With r²SCAN+U, we obtain for RbFeMo2O8 (P-3) a cell volume V of 206.0 Å³ and a number of formula units Z of 1.